DFT results

Ca4Mg3In2 [#164] by r²SCAN → optical absorption per unit volume of a small spherical particle in water between 400 and 700 nm 24 μm²/μm³, optical absorption per unit volume of a small spherical particle in water between 700 and 1350 nm 5.5 μm²/μm³
Ni3Rh4Si [I4/mmm] by r²SCAN → optical absorption per unit volume of a small spherical particle in water between 400 and 700 nm 13 μm²/μm³, optical absorption per unit volume of a small spherical particle in water between 700 and 1350 nm 3.2 μm²/μm³
ZrCu8In3 [#160] by r²SCAN → optical absorption per unit volume of a small spherical particle in water between 400 and 700 nm 14 μm²/μm³, optical absorption per unit volume of a small spherical particle in water between 700 and 1350 nm 2.8 μm²/μm³
Ba2IrPdN [#123] by r²SCAN+rVV10 → optical absorption per unit volume of a small spherical particle in water between 400 and 700 nm 21 μm²/μm³, optical absorption per unit volume of a small spherical particle in water between 700 and 1350 nm 5.9 μm²/μm³
Sr2Cu3AuGa4 [#115] by r²SCAN → optical absorption per unit volume of a small spherical particle in water between 400 and 700 nm 30 μm²/μm³, optical absorption per unit volume of a small spherical particle in water between 700 and 1350 nm 3.9 μm²/μm³
Cu2AlGeS4 [I-42m] by r²SCAN → optical absorption per unit volume of a small spherical particle in water between 400 and 700 nm 7.8 μm²/μm³, optical absorption per unit volume of a small spherical particle in water between 700 and 1350 nm 5.4 μm²/μm³
Y2MgPt4Al3 [#115] by r²SCAN → optical absorption per unit volume of a small spherical particle in water between 400 and 700 nm 26 μm²/μm³, optical absorption per unit volume of a small spherical particle in water between 700 and 1350 nm 5.2 μm²/μm³
MgZrCoNi [#216] by r²SCAN → optical absorption per unit volume of a small spherical particle in water between 400 and 700 nm 15 μm²/μm³, optical absorption per unit volume of a small spherical particle in water between 700 and 1350 nm 5.7 μm²/μm³
Cr2AlSi3 [P4mm] by r²SCAN → optical absorption per unit volume of a small spherical particle in water between 400 and 700 nm 5.1 μm²/μm³, optical absorption per unit volume of a small spherical particle in water between 700 and 1350 nm 3.0 μm²/μm³
Hf4Ni3Pd [Pmm2] by r²SCAN → optical absorption per unit volume of a small spherical particle in water between 400 and 700 nm 16 μm²/μm³, optical absorption per unit volume of a small spherical particle in water between 700 and 1350 nm 5.1 μm²/μm³
ThCr2Si2-type ScCo2Si2 by r²SCAN → optical absorption per unit volume of a small spherical particle in water between 400 and 700 nm 17 μm²/μm³, optical absorption per unit volume of a small spherical particle in water between 700 and 1350 nm 6.3 μm²/μm³
TiAsS [#71] by r²SCAN → optical absorption per unit volume of a small spherical particle in water between 400 and 700 nm 9.9 μm²/μm³, optical absorption per unit volume of a small spherical particle in water between 700 and 1350 nm 3.6 μm²/μm³
GeTeSe [#11] by r²SCAN+rVV10 → optical absorption per unit volume of a small spherical particle in water between 400 and 700 nm 11 μm²/μm³, optical absorption per unit volume of a small spherical particle in water between 700 and 1350 nm 3.3 μm²/μm³
La2Zn3In2 [#12] by r²SCAN → optical absorption per unit volume of a small spherical particle in water between 400 and 700 nm 16 μm²/μm³, optical absorption per unit volume of a small spherical particle in water between 700 and 1350 nm 5.2 μm²/μm³
NbCuGa [#38] by r²SCAN → optical absorption per unit volume of a small spherical particle in water between 400 and 700 nm 15 μm²/μm³, optical absorption per unit volume of a small spherical particle in water between 700 and 1350 nm 3.7 μm²/μm³
HgSn3SbAs [#11] by r²SCAN+rVV10 → optical absorption per unit volume of a small spherical particle in water between 400 and 700 nm 7.1 μm²/μm³, optical absorption per unit volume of a small spherical particle in water between 700 and 1350 nm 1.7 μm²/μm³
Zr9Mo4Ni [#194] by r²SCAN → optical absorption per unit volume of a small spherical particle in water between 400 and 700 nm 12 μm²/μm³, optical absorption per unit volume of a small spherical particle in water between 700 and 1350 nm 3.5 μm²/μm³
LaPd2P2 [#139] by r²SCAN → optical absorption per unit volume of a small spherical particle in water between 400 and 700 nm 15 μm²/μm³, optical absorption per unit volume of a small spherical particle in water between 700 and 1350 nm 7.6 μm²/μm³
Zr2Pt4Zn3 [#12] by r²SCAN → optical absorption per unit volume of a small spherical particle in water between 400 and 700 nm 13 μm²/μm³, optical absorption per unit volume of a small spherical particle in water between 700 and 1350 nm 4.4 μm²/μm³
Cu4SiP10 [#160] by r²SCAN → optical absorption per unit volume of a small spherical particle in water between 400 and 700 nm 6.2 μm²/μm³, optical absorption per unit volume of a small spherical particle in water between 700 and 1350 nm 1.6 μm²/μm³